r²SCAN+U+rVV10 predicts that CoSb2O3Cl2 [P-1] has a number of 2p electrons per oxygen atom in filled states of 5.1, a VBM-referenced center of mass of the occupied O 2p partial DOS of -3.58 eV, a number of 3p electrons per chlorine atom in filled states of 5.5 and a VBM-referenced center of mass of the occupied Cl 3p partial DOS of -2.14 eV.
r²SCAN+U gives Tl2CeInCl6 [P21/c] a volume of 33.1 Å³/atom.
DFT (r2SCAN) predicts that Y2Ir3Zn [R-3m] has an Im ε_inter at ħω = 0.5 eV of 77, an Im ε_inter at ħω = 0.75 eV of 54, an Im ε_inter at ħω = 1 eV of 49, an Im ε_inter at ħω = 1.25 eV of 37, an Im ε_inter at ħω = 1.5 eV of 28 and an Im ε_inter at ħω = 2 eV of 18.
HSE06 with spin–orbit coupling gives electrons in Ba3SrZn2W2O12 [R3m] a S at carrier concentration 1e+18 cm⁻³ and T = 300 K of -665 μV K⁻¹, a S at carrier concentration 1e+19 cm⁻³ and T = 300 K of -467 μV K⁻¹, a S at carrier concentration 1e+20 cm⁻³ and T = 300 K of -273 μV K⁻¹ and a S at carrier concentration 1e+21 cm⁻³ and T = 300 K of -104 μV K⁻¹.
SevenNet-0 (machine-learned potential) gives Ca4LaLuGe2N2 [P4/mmm] (1 + 1 superlattice) a G_VRH of 36.98 GPa, a polycrystalline Young's modulus (Hill) of 93.62 GPa, a C11 of 111.2 GPa, a C12 of 28.26 GPa, a C13 of 46.66 GPa and a C33 of 144.8 GPa.
r²SCAN+rVV10 gives thallium hexachlorostannate (Tl2SnCl6) [Fm-3m] an avg. on-site spring constant k of Tl of 14 N/m, an avg. on-site spring constant k of Sn of 257 N/m and an avg. on-site spring constant k of Cl of 74 N/m.
DFT (r2SCAN) gives YNiAl4 [Cmcm] a ρ_a(300 K) of 12 μΩ-cm, a resistivity ρ_b at room temperature of 40 μΩ-cm and an electrical resistivity along the c axis at room temperature of 17 μΩ-cm.
DFT (r2SCAN) gives CrFe3 [Pm-3n] a L* (CIELAB colour) of 82, an a* value of 0.00, a b* of 5 and a CIELAB chroma of 5.